Simulation summary

At the r2SCAN level, UCr4C4 [I4/m] shows a net spin moment of 0.0 μB/atom.

According to HSE06, ordered Hf0.5Zr0.5Cl4 [P2, no. 3] has a theoretical minimum direct band gap of 4.85 eV.